compound; symmetry; functional; result
orthorhombic MnSbTe₃; Pnma; r2SCAN+rVV10; unit-cell volume (Z = 4) 590.6 Å³
monoclinic SbCuTe₂; P2₁/m; DFT (r2SCAN); "cell volume V 241.7 Å³; number of formula units Z 2"
tetragonal InAl₃P₄; I4̄2m; PET-OMat-S+D3(BJ) (machine-learned potential); "unit cell volume 342.5 Å³; number of formula units Z 2; volume per atom 21.41 Å³"
tetragonal InGaB₂N₄; I4̄2m; vdW-DF2; conventional cell volume (16 atoms) 157.6 Å³
monoclinic Ag₂CuSbO₄; P2/c; r2SCAN+rVV10; "unit-cell volume 213.9 Å³; number of formula units Z 2; volume per atom 13.37 Å³"
CsCl-type sodium iodide; -; DFT (LDA); "cell volume V 59.94 Å³; number of atoms in the cell 2; volume per atom 29.97 Å³"
trigonal FeNi₅; P3̄m1; EAM (force field); "volume of the conventional unit cell 66.00 Å³; number of atoms in the cell 6; volume per atom 11.00 Å³"
SrTa2O6; P4/mmm; DFT-PBEsol; volume of the unit cell (Z = 1) 122.7 Å³
cubic Y₃GaC; Pm3̄m; DFT-PBE; "unit-cell volume 114.8 Å³; number of formula units Z 1; volume per atom 22.96 Å³"
cubic ScTaMo₄; F4̄3m; SCAN; "unit cell volume 414.7 Å³; number of formula units Z 4"
monoclinic NaGaP; C2/m; hybrid DFT (HSE06); "unit-cell volume 758.9 Å³; number of atoms in the cell 36"
monoclinic Cu₂Ga₂SeTe₃; C2; DFT (LDA); "unit cell volume 393.1 Å³; number of formula units Z 2"
rhombohedral GdPb₃; R3̄m; HISS; "conventional cell volume (hexagonal axes) 343.7 Å³; number of formula units Z 3"
cubic CaH₂ (calcium hydride); Fm3̄m; DFT-PBEsol; unit-cell volume (12 atoms) 154.3 Å³
tetragonal NbPt₆Ag; P4/mmm; DFT (r2SCAN); "cell volume V 125.0 Å³; number of formula units Z 1; volume per atom 15.62 Å³"
Hf2Pd2GaBi; P-4m2; DFT-PBEsol; "conventional cell volume 121.5 Å³; number of atoms in the cell 6"